First-principles data

| crystal | functional | theoretical difference between the direct and fundamental band gaps (G0W0+SOC) [eV] |
|---|---|---|
| pyrochlore cadmium pyroniobate | G0W0 from r²SCAN (with r²SCAN's spin-orbit coupling added) | 0.40 |